Calculated properties

With r2SCAN, we obtain for Lu3Y4Pd4 (I4/mmm) a unit cell volume (Z = 2) of 522.1 Å³ and a volume per atom of 23.73 Å³. With r2SCAN, we obtain for CaCu5-type LaCo$_{5}$ a unit cell volume (Z = 1) of 88.02 Å³ and a volume per atom of 14.67 Å³. Calculations on Zr$_{4}$Te$_{3}$ (C2/m) with r2SCAN+rVV10 yield a unit cell volume (28 atoms) of 736.1 Å³. Calculations on ZnHg$_{3}$Te$_{4}$ (P$\bar{4}$3m) with PBEsol yield a unit cell volume of 263.5 Å³ and a number of formula units Z of 1. With r2SCAN+rVV10, we obtain for rubidium cadmium bromide (Pm$\bar{3}$m) a unit cell volume of 162.9 Å³ and a number of formula units Z of 1. With r2SCAN, we obtain for RaTiO$_{3}$ (R3m) a unit cell volume (hexagonal axes, 15 atoms) of 208.7 Å³. Calculations on Sr$_{2}$OI$_{2}$ (Ibam) with PBEsol yield a unit cell volume of 613.7 Å³, a number of atoms in the cell of 20 and a volume per atom of 30.69 Å³. Calculations on BeAg₂SnSe₄ (I4̄2m) with PET-MAD-S 1.6 (machine-learned potential) yield a unit cell volume of 391.7 Å³, a number of formula units Z of 2 and a volume per atom of 24.48 Å³. Calculations on SeO2Cl2 (P21/c) with r2SCAN+D4 yield a unit cell volume (20 atoms) of 421.6 Å³. Calculations on ScCo$_{4}$P$_{2}$ (P4$_{2}$/mnm) with PBEsol yield a unit cell volume of 161.1 Å³, a number of atoms in the cell of 14 and a volume per atom of 11.51 Å³. With PET-MAD-S 1.6 (machine-learned potential), we obtain for Ge$_{4}$C (Imma) a unit cell volume (Z = 4) of 371.5 Å³ and a volume per atom of 18.58 Å³. With PBEsol, we obtain for Ba$_{6}$Tc$_{5}$O$_{18}$ (R$\bar{3}$m) a unit cell volume (hexagonal axes) of 1135 Å³ and a number of atoms in the cell of 87. Calculations on thorium monosulfide (P6$_{3}$/mmc) with PBEsol yield a unit cell volume of 91.40 Å³ and a number of atoms in the cell of 4. With PET-OMat-S (machine-learned potential), we obtain for Zn4Pd6SnPb (C2/m) a unit cell volume of 391.5 Å³ and a number of atoms in the cell of 24. Calculations on β-silver sulfide bromide with HSE06+D3 yield a unit cell volume of 111.4 Å³ and a number of atoms in the cell of 5. Calculations on TiMo$_{2}$ (I4/mmm) with PBE yield a unit cell volume of 95.04 Å³ and a number of atoms in the cell of 6. Calculations on Sc$_{3}$Ti$_{2}$N$_{4}$ (C2/m) with r2SCAN yield a unit cell volume of 214.0 Å³, a number of formula units Z of 2 and a volume per atom of 11.89 Å³. Calculations on ZrSnS$_{2}$Se$_{2}$ (Cc) with PBEsol yield a unit cell volume (24 atoms) of 586.3 Å³ and a volume per atom of 24.43 Å³. With r2SCANh, we obtain for CuCrO(PO$_{4}$) (C2/c) a unit cell volume of 342.7 Å³ and a number of formula units Z of 4. With PBE+D3(BJ), we obtain for ReSTe (P$\bar{6}$m2) a unit cell volume of 120.8 Å³ and a number of atoms in the cell of 6. With LDA, we obtain for ScIn$_{2}$AlN$_{4}$ (I$\bar{4}$) a unit cell volume (16 atoms) of 214.9 Å³. With r2SCAN, we obtain for Ga2AlAs2Sb (P3m1) a unit cell volume (Z = 2) of 299.0 Å³. With r2SCAN, we obtain for Ni$_{3}$In (Pmmn) a unit cell volume (8 atoms) of 101.3 Å³. Calculations on V$_{2}$MnFeRu$_{4}$ (I4/mmm) with PBEsol yield a unit cell volume (Z = 2) of 205.9 Å³ and a volume per atom of 12.87 Å³.